r2SCAN with HSE06 band edges gives phosphorus at the selenium position (PSe) in TlPt2Se3 (space group P-3m1) (in the growth that favours it most) a formation energy with Fermi level at valence band top (charge +1) of 0.92 eV, a formation energy with Fermi level at valence band top (charge 0) of 0.98 eV and a formation energy with Fermi level at valence band top (charge -1) of 1.37 eV.

r2SCAN with HSE06 band edges predicts that aluminum at the tin position (AlSn) in Ca2PtSnO6 (space group P21/c) (in the growth that favours it most) (remark: further charges may be stable) has a formation energy with Fermi level at valence band top (charge -1) of 1.77 eV.

r2SCAN+rVV10 with HSE06 band edges gives a vacant germanium site (VGe) in ordered CdGe0.5Si0.5As2 (space group I-4) (in the growth that favours it most) (remark: further charges may be stable) a formation energy with Fermi level at valence band top (charge +2) of 1.62 eV, a formation energy with Fermi level at valence band top (charge +1) of 1.82 eV, a formation energy with Fermi level at valence band top (charge 0) of 1.88 eV, a formation energy with Fermi level at valence band top (charge -1) of 2.93 eV, a formation energy with Fermi level at valence band top (charge -2) of 3.84 eV and a formation energy with Fermi level at valence band top (charge -3) of 4.64 eV.

r2SCAN with HSE06 band edges gives chlorine at the oxygen position (ClO) in Rh2O3(II)-type Ga2O3 (site 8d at 0.15 0.39 0.4, in the growth that favours it most) (remark: further charges may be stable) a formation energy with Fermi level at valence band top (charge 0) of 3.96 eV.

r2SCAN with HSE06 band edges predicts that a vacant oxygen site (VO) in SrAl2GeO6 (space group C2/c) (site 8f at 0.14 0.21 0.7, in the growth that favours it most) (remark: further charges may be stable) has a formation energy with Fermi level at valence band top (charge +2) of -4.29 eV, a formation energy with Fermi level at valence band top (charge +1) of -0.53 eV and a formation energy with Fermi level at valence band top (charge 0) of 1.63 eV.

r2SCAN with HSE06 band edges predicts that potassium at the barium position (KBa) in BaSi2O5 (space group C2/c) (site 8f at 0.16 0.45 0.44, in the growth that favours it most) (remark: further charges may be stable) has a formation energy with Fermi level at valence band top (charge 0) of 1.50 eV and a formation energy with Fermi level at valence band top (charge -1) of 3.28 eV.

r2SCAN with HSE06 band edges predicts that interstitial Tb in TbPO4 (space group I41/amd) (in the growth that favours it most) has a formation energy with Fermi level at valence band top (charge -3) of 25.86 eV.

r2SCAN with HSE06 band edges gives Sm on Cu's site in Cu2GaBS4 (space group I-4) (site 2c at 0 0.5 0.25, in the growth that favours it most) (remark: further charges may be stable) a formation energy with Fermi level at valence band top (charge +2) of 1.54 eV, a formation energy with Fermi level at valence band top (charge +1) of 3.21 eV, a formation energy with Fermi level at valence band top (charge 0) of 4.86 eV, a formation energy with Fermi level at valence band top (charge -1) of 7.35 eV, a formation energy with Fermi level at valence band top (charge -2) of 9.69 eV and a formation energy with Fermi level at valence band top (charge -3) of 12.51 eV.

r2SCAN with HSE06 band edges gives Mo on Ta's site in monoclinic RbTaO3 (space group C2/m) (site 4i at 0.26 0 0.7, in the growth that favours it most) a formation energy with Fermi level at valence band top (charge +1) of -2.59 eV and a formation energy with Fermi level at valence band top (charge -1) of 4.83 eV.

r2SCAN+rVV10 with HSE06 band edges predicts that Nd on In's site in 2H-InAs (in the growth that favours it most) has a formation energy with Fermi level at valence band top (charge 0) of 1.81 eV.

r2SCAN+rVV10 with HSE06 band edges predicts that the copper self-interstitial (Cu_i) in YCuTe2 (space group P3m1) (in the growth that favours it most) has a formation energy with Fermi level at valence band top (charge +1) of 0.18 eV and a formation energy with Fermi level at valence band top (charge 0) of 1.28 eV.

r2SCAN with HSE06 band edges gives a vacant aluminum site (VAl) in La3MgAlS7 (space group P63) (in the growth that favours it most) (remark: further charges may be stable) a formation energy with Fermi level at valence band top (charge +3) of -0.39 eV, a formation energy with Fermi level at valence band top (charge +2) of 0.53 eV, a formation energy with Fermi level at valence band top (charge +1) of 1.48 eV, a formation energy with Fermi level at valence band top (charge 0) of 3.07 eV, a formation energy with Fermi level at valence band top (charge -1) of 4.05 eV and a formation energy with Fermi level at valence band top (charge -2) of 5.90 eV.